First-principles data

According to r2SCAN+U, GeNiO3 (No. 148) has a conventional cell volume (hexagonal axes) of 288.9 Å³, a number of formula units Z of 6 and a volume per atom of 9.630 Å³.

At the vdW-DF2 level, AlGaO2 (No. 9) shows a unit cell volume of 259.7 Å³, a number of atoms in the cell of 16 and a volume per atom of 16.23 Å³.

According to r2SCAN+D4, V2O5 (C2/m) has a conventional cell volume (14 atoms) of 174.7 Å³ and a volume per atom of 12.48 Å³.

At the MACE-MPA-0 (machine-learned potential) level, Mg3ZnSe3Te (Cm) shows a conventional cell volume (16 atoms) of 448.3 Å³.

At the DFT-PBE level, In2AlGa5O12 (P1) shows a unit cell volume of 233.9 Å³ and a number of atoms in the cell of 20.

According to DFT-PBE, CaMgOS (No. 160) has a cell volume V (hexagonal axes, 12 atoms) of 194.5 Å³ and a volume per atom of 16.21 Å³.

At the r2SCAN+rVV10 level, InGaHfS5 (P-3m1) shows a volume of the conventional unit cell of 357.3 Å³, a number of formula units Z of 2 and a volume per atom of 22.33 Å³.

According to r2SCAN+U, Ba5Cr3FO12 (No. 173) has a unit cell volume (Z = 2) of 737.1 Å³.